Calculated properties

| formula | space group | method | result |
|---|---|---|---|
| Al3P2As | C2/c | PET-MAD-S 1.6 (machine-learned potential) | cell volume V (Z = 4) 404.9 Å³ |
| K₃CuTe₂ | R32 | r2SCAN | cell volume V (hexagonal axes) 730.3 Å³; number of formula units Z 3; volume per atom 40.57 Å³ |
| CsLiMoO4 | Cm | PBEsol | cell volume V (28 atoms) 627.1 Å³; volume per atom 22.40 Å³ |
| Mn₂Co₂AlIn₃ | Fmmm | PBE | cell volume V 500.4 Å³; number of atoms in the cell 32; volume per atom 15.64 Å³ |
| Zr2Rh4AlPb | R-3m | rVV10 | cell volume V (hexagonal axes, 24 atoms) 420.0 Å³ |
| MnCo2 | Fd-3m | PET-OMat-S (machine-learned potential) | cell volume V (24 atoms) 295.0 Å³ |
| arsenic(III) oxide (As₂O₃) | Fdd2 | PBE+D3(BJ) | cell volume V (Z = 8) 683.1 Å³; volume per atom 17.08 Å³ |
| Zn₃CuO | Pm-3m | LDA | cell volume V (Z = 1) 63.87 Å³ |
| Mg₃V₂O₅ | P2 | r2SCAN+U | cell volume V 192.4 Å³; number of atoms in the cell 20; volume per atom 9.620 Å³ |
| ZrSc₂Pt₃In₃ | Amm2 | PET-OMAD-S (machine-learned potential) | cell volume V 342.0 Å³; number of formula units Z 2 |
| GeSiO₄ | F-43m | r2SCAN | cell volume V (24 atoms) 455.5 Å³; volume per atom 18.98 Å³ |
| LiTiCu₂ | P4/nmm | r2SCAN | cell volume V (Z = 2) 109.3 Å³ |
| demicheleite-(I) (bismuth sulfide iodide) | - | rev-vdW-DF2 | cell volume V (Z = 4) 369.6 Å³ |
| TiNb₅N₃ | Cm | HSE06 | cell volume V 234.2 Å³; number of formula units Z 2; volume per atom 13.01 Å³ |
| In₃Ga₂AlAsN₅ | P3m1 | PBEsol | cell volume V (Z = 2) 359.4 Å³ |
| thulium trihydride (TmH₃) | P6₃/mmc | PBEsol | cell volume V (8 atoms) 70.38 Å³ |